First-principles data

Bi2Te3-type indium(III) telluride was studied in DFT (LDA), where its volume of the unit cell (hexagonal axes, 15 atoms) equals 440.1 Å³.